First-principles data

Ni2Ca (space group I41/amd) by r2SCAN -> unit cell volume (Z = 4) 212.8 Å³
HfSnS4 (space group Pmma) by r2SCAN -> volume of the unit cell (Z = 2) 298.8 Å³, volume per atom 24.90 Å³
GaSi3N5 (space group Pm) by r2SCAN -> unit cell volume 763.2 Å³, number of atoms in the cell 72
FeMnB (space group Ima2) by r2SCAN -> unit cell volume (12 atoms) 113.4 Å³, volume per atom 9.450 Å³
1T-CoTe2 by r2SCAN+rVV10 -> volume of the conventional unit cell (Z = 1) 67.41 Å³
CoZr2Sb (space group P21/m) by PET-OMat-S (machine-learned potential) -> unit cell volume 159.2 Å³, number of atoms in the cell 8
Ga2Al3P4As (space group R3m) by GFN1-xTB (tight binding) -> volume of the conventional unit cell (hexagonal axes, 30 atoms) 657.7 Å³
ZrMoN2 (space group Pnnm) by SevenNet-l3i5 (machine-learned potential) -> cell volume V (Z = 2) 90.65 Å³
Al2Ta2Ti (space group P4/mbm) by r2SCAN -> unit cell volume 167.6 Å³, number of atoms in the cell 10
ZnRbP (space group P63/mmc) by r2SCAN -> unit cell volume 156.7 Å³, number of atoms in the cell 6, volume per atom 26.12 Å³
AlRh2Ti (space group P4/mmm) by r2SCAN -> conventional cell volume (Z = 1) 56.49 Å³
Mg4Cd8Zn4OTe15 (space group P1) by HSEsol -> unit-cell volume 973.8 Å³, number of formula units Z 1
Ge2Se5 (space group I4/mcm) by r2SCAN+rVV10 -> volume of the conventional unit cell 702.0 Å³, number of atoms in the cell 28
α-cristobalite SiO2 by BKS (force field) -> cell volume 158.2 Å³, number of formula units Z 4
Hf3WO8 (space group P-4m2) by r2SCAN -> unit cell volume 128.1 Å³, number of formula units Z 1, volume per atom 10.68 Å³
C2H4Cl2 (space group Pnma) by r2SCAN+rVV10 -> volume of the unit cell 396.8 Å³, number of atoms in the cell 32